PBEsol+DMFT gives Ti$_3$Rh (001) (space group Cmcm, No. 63) (d$_{slab}$ = 8.8 Å) an electronic heat capacity coefficient γ of 15.120 mJ/(mol K²). r2SCAN meta-GGA predicts that BaPt$_2$GeBi (space group P2$_1$/m, No. 11) has an energy above hull of 24 meV/atom, a cohesive energy of 4.66 eV/atom, a states at Fermi level of 0.34 per eV per atom, an unenhanced Sommerfeld coefficient of 4.00 mJ/(mol K²), a density of 11.44 g/cm³ and a formation energy with spin-orbit coupling of -0.699 eV/atom. r2SCAN meta-GGA predicts that HfPd14V (space group P4/mmm) has an energy above hull of 29 meV/atom, a cohesive energy of 4.59 eV/atom, a states at Fermi level of 0.97 per eV per atom, an unenhanced Sommerfeld coefficient of 36.5 mJ/(mol K²), a density of 11.84 g/cm³ and a formation energy with spin-orbit coupling of -0.313 eV/atom. r2SCAN meta-GGA gives Sc$_2$AgIn$_5$ (space group Pbam, No. 55) an energy above hull of 0.0 meV/atom, a cohesive energy of 3.27 eV/atom, a states at Fermi level of 0.36 per eV per atom, an unenhanced Sommerfeld coefficient of 6.88 mJ/(mol K²) and a density of 7.40 g/cm³. r2SCAN meta-GGA predicts that LaMnOSe$_2$ (space group C2/m, No. 12) has an energy above hull of 2 meV/atom, a cohesive energy of 5.11 eV/atom, a states at Fermi level of 0.26 per eV per atom, an unenhanced Sommerfeld coefficient of 3.10 mJ/(mol K²) and a density of 6.25 g/cm³. r²SCAN+rVV10 predicts that TlDySe$_2$ (space group R$\bar{3}$m, No. 166) has a vibrational entropy (50 K) of 38.4 J/(mol K), a vibrational entropy (100 K) of 86.0 J/(mol K), a vibrational entropy (200 K) of 147.6 J/(mol K), a vibrational entropy (298 K) of 186.0 J/(mol K), a vibrational entropy (600 K) of 255.2 J/(mol K) and a vibrational entropy (1000 K) of 305.6 J/(mol K). r²SCAN+rVV10 predicts that 1T-Ta$_2$CS$_2$ has a vibrational entropy (50 K) of 9.0 J/(mol K), a vibrational entropy (100 K) of 32.5 J/(mol K), a vibrational entropy (200 K) of 80.0 J/(mol K), a vibrational entropy (298 K) of 117.5 J/(mol K), a vibrational entropy (600 K) of 195.5 J/(mol K) and a vibrational entropy (1000 K) of 257.0 J/(mol K). r²SCAN+rVV10 predicts that amorphous LaNbO$_x$ (La:Nb = 58:42) (remark: a learned potential made the glass) has a vibrational entropy at 300 K of 2.78 k_B per atom and a zero-point energy of 60.8 meV/atom.